First-principles data

Q: What does a learned potential, harmonic, on a structure that the potential relaxed and DFT didn't give for ZrTa$_{4}$H$_{5}$ (space group P2/m) (element: H)?
A: The ratio of the lowest phonon gap's upper edge to its lower (1 if there is no gap) by a learned potential is 1.06, the zero-point energy by a learned potential is 139.8 meV per atom, the vibrational entropy at 298 K by a learned potential is 181 J/(mol K), the mean frequency of H's vibrations by a learned potential is 1354 cm⁻¹ and the root-mean-square displacement of H along one axis at 298 K by a learned potential is 0.124 Å.

Task: estimate the PET-MAD, harmonic (on a structure that the potential relaxed and DFT didn't) result for ordered K$_{0.5}$Na$_{2.5}$NbO$_{4}$ (space group Pm).
Answer: ratio of the lowest phonon gap's upper edge to its lower (1 if there is no gap) by a learned potential 1.02, zero-point energy by a learned potential 56.4 meV per atom, vibrational entropy at 298 K by a learned potential 196.0 J/(mol K) and harmonic heat capacity at 298 K by a learned potential 162.4 J/(mol K)

Task: estimate the PET-MAD, harmonic (on a structure that the potential relaxed and DFT didn't) result for RaBaPb$_{2}$ (space group Amm2).
Answer: ratio of the lowest phonon gap's upper edge to its lower (1 if there is no gap) by a learned potential 1.09, zero-point energy by a learned potential 11.4 meV per atom, vibrational entropy at 298 K by a learned potential 228.0 J/(mol K) and harmonic heat capacity at 298 K by a learned potential 98.8 J/(mol K)

Task: estimate the a learned potential, harmonic, on a structure that the potential relaxed and DFT didn't result for Na3VO4 (space group P21).
Answer: ratio of the lowest phonon gap's upper edge to its lower (1 if there is no gap) by a learned potential 1.1, zero-point energy by a learned potential 61.4 meV per atom and vibrational entropy at 298 K by a learned potential 184.0 J/(mol K)
Experiment gives Na3VO4 (hexagonal) a standard entropy of 190.1 J/(mol K) (298 K).